- AlCu in R-3m, rhombohedral: PW91 unit cell volume (hexagonal axes, Z = 3) 82.01 Å³
- rock-salt barium selenide: LDA+SOC unit cell volume 273.0 Å³, number of atoms in the cell 8
- ZnAl2GeN4 in Pm: DFT (PBEsol) unit cell volume 87.41 Å³, number of atoms in the cell 8
- AlBNAs in P-6m2, hexagonal: MACE-MPA-0+D3(BJ) (machine-learned potential) (remark: doubtful: it relaxed to a cell whose proportions differ from the given one's by over 8%) unit cell volume 54.28 Å³, number of formula units Z 1
- MoMnSb<sub>2</sub> in P6<sub>3</sub>/m, hexagonal: r2SCAN+rVV10 unit cell volume (24 atoms) 620.6 Å³, volume per atom 25.86 Å³
- LaGe (lanthanum monogermanide) in F-43m, cubic: DFT (PBEsol) unit cell volume 302.8 Å³, number of formula units Z 4, volume per atom 37.85 Å³
- Sc<sub>6</sub>Ni<sub>2</sub>Ga<sub>3</sub>Sn in I4mm, tetragonal: hybrid DFT (HSE06) unit cell volume 443.2 Å³, number of formula units Z 2, volume per atom 18.47 Å³
- Ir4Bi4SeS3 in R3: DFT (r2SCAN) unit cell volume (hexagonal axes, 36 atoms) 724.4 Å³
- Cd<sub>3</sub>Se<sub>2</sub>S in Cc, monoclinic: hybrid DFT (HSE06) unit cell volume 666.5 Å³, number of atoms in the cell 24, volume per atom 27.77 Å³
- Sc6Ag5Ga in Cmmm: DFT (r2SCAN) unit cell volume 474.2 Å³, number of formula units Z 2, volume per atom 19.76 Å³
- MgHg3S4 in C2/m: DFT (r2SCAN) unit cell volume 346.3 Å³, number of formula units Z 2, volume per atom 21.64 Å³
- YRhBi2 in I4/mmm: r2SCAN+rVV10 unit cell volume (16 atoms) 392.0 Å³